Calculations on an O-on-N substitution (O_N) in magnesium germanium nitride (space group I-42d, no. 122) (in equilibrium with the competing phases the host would decompose into) with r²SCAN with HSE06 band edges (remark: further charges may be stable) yield a formation energy (EF = Eg/2) of 1.36 eV. With r²SCAN with HSE06 band edges, we obtain for an Al-on-Ca antisite defect (Al_Ca) in Al2B2CaO7 (space group R-3c, no. 167) (at the defect's most favorable μ limit) a formation energy (EF = Eg/2) of 2.32 eV. With r²SCAN with HSE06 band edges, we obtain for an In-on-Cd substitution (In_Cd) in CuCdGaS3 (copper cadmium gallium sulfide) (space group Cm, no. 8) (at the defect's most favorable μ limit) a formation energy (EF = Eg/2) of 0.12 eV. Calculations on Ti vacancy in cubic SrTiO3 (space group Pm-3m) (in the growth that favours it most) with r²SCAN with HSE06 band edges (remark: The perfect crystal gains by a distortion that a defect or a carrier set off in another calculation, so it is probably unstable at 0 K, and these numbers are for the undistorted form) yield a formation energy (EF = Eg/2) of 2.93 eV. Calculations on La on Hg's site in Hg2Ge2AsP3 (space group C2) (in the growth that favours it most) with r²SCAN with HSE06 band edges yield a formation energy (EF = Eg/2) of 1.95 eV. With r²SCAN+rVV10 with HSE06 band edges, we obtain for P vacancy in Sr3ScP3 (space group P21/c) (site 4e at 0.38 0.08 0.66, in the growth that favours it most) a formation energy (EF = Eg/2) of 0.73 eV. With r²SCAN+rVV10 with HSE06 band edges, we obtain for Er on Ba's site in BaAl2Te4 (space group P4/nbm) (in the growth that favours it most) a formation energy (EF = Eg/2) of 0.65 eV. Calculations on interstitial H in Cu2In2SeS3 (space group C2) (in the growth that favours it most) with r²SCAN with HSE06 band edges (remark: further charges may be stable) yield a formation energy (EF = Eg/2) of 1.38 eV. With r²SCAN with HSE06 band edges, we obtain for a Se-on-Br substitution (Se_Br) in Li2MgBr4 (lithium magnesium bromide) (space group Cmmm, no. 65) (Wyckoff 4j, (x, y, z) = (0, 0.26, 0.5), defect E_f minimized over growth conditions) a formation energy (EF = Eg/2) of 0.59 eV. Calculations on a F-on-S substitution (F_S) in Bi3GaS6 (bismuth gallium sulfide) (space group Cmc21, no. 36) (Wyckoff position 8b at (0.16, 0.03, 0.29), most favourable chemical potential limit for the defect) with r²SCAN+rVV10 with HSE06 band edges yield a formation energy (EF = Eg/2) of 0.05 eV. Calculations on an interstitial H atom (H_i) in zinc-blende ZnS (space group F-43m, no. 216) (at the defect's most favorable μ limit) with r²SCAN with HSE06 band edges yield a formation energy (EF = Eg/2) of 2.11 eV. Calculations on a vacant P site (Vac_P) in AsGa4P3 (space group P-43m, no. 215) (at the defect's most favorable μ limit) with r²SCAN with HSE06 band edges yield a formation energy (EF = Eg/2) of 2.46 eV.